{"formula": "Bi₂Si₂O₇", "sg": "C2/m", "xc": "BEEF-vdW", "unit cell volume [Å³]": 319.2, "number of atoms in the cell": 22}
{"formula": "BaSrCaWO6", "sg": "I-4", "xc": "r2SCAN meta-GGA", "unit cell volume (20 atoms) [Å³]": 288.8}
{"formula": "Be2Au", "sg": "Fd-3m", "xc": "SCAN", "unit cell volume (24 atoms) [Å³]": 259.1, "volume per atom [Å³]": 10.80}
{"formula": "Ta₂Re₄W", "sg": "C2/m", "xc": "HSE06 hybrid DFT", "unit cell volume [Å³]": 218.8, "number of formula units Z": 2, "volume per atom [Å³]": 15.63}
{"formula": "GaAl2P3", "sg": "I-4m2", "xc": "PBEsol+D3(BJ)", "unit cell volume (Z = 2) [Å³]": 241.0}
{"formula": "YFe₂", "sg": "Fd3̄m", "xc": "PET-OMat-S (machine-learned potential)", "unit cell volume [Å³]": 380.0, "number of atoms in the cell": 24}
{"formula": "HgZn₂S₃", "sg": "P6₃mc", "xc": "DFT (PBE)", "unit cell volume (Z = 2) [Å³]": 267.4}
{"formula": "Li2MgTl", "sg": "Fm-3m", "xc": "r2SCAN+rVV10", "unit cell volume [Å³]": 297.1, "number of formula units Z": 4, "volume per atom [Å³]": 18.57}
{"formula": "Ta₁₀Ga₆B", "sg": "P3̄1m", "xc": "r2SCAN meta-GGA", "unit cell volume [Å³]": 271.1, "number of atoms in the cell": 17, "volume per atom [Å³]": 15.95}
{"formula": "CdHg₂S₃", "sg": "Cc", "xc": "r2SCAN meta-GGA", "unit cell volume (24 atoms) [Å³]": 619.5}
{"formula": "InB₅P₃Sb₃", "sg": "P3m1", "xc": "MS1", "unit cell volume [Å³]": 205.3, "number of formula units Z": 1}
{"formula": "Li4NbO4", "sg": "I4/m", "xc": "DFT (PBE)", "unit cell volume (Z = 2) [Å³]": 199.2}
{"formula": "Ti₃V₂Cr₃", "sg": "Immm", "xc": "DFT (PBEsol)", "unit cell volume [Å³]": 214.2, "number of formula units Z": 2}
{"formula": "SrCu₂O₂", "sg": "I4₁/amd", "xc": "HSE06 hybrid DFT", "unit cell volume [Å³]": 296.0, "number of formula units Z": 4}
{"formula": "GeCl2F2", "sg": "C2/c", "xc": "r2SCAN+rVV10", "unit cell volume [Å³]": 440.6, "number of atoms in the cell": 20, "volume per atom [Å³]": 22.03}
{"formula": "ZrAgIn2", "sg": "P4/mmm", "xc": "r2SCAN meta-GGA", "unit cell volume [Å³]": 83.12, "number of formula units Z": 1}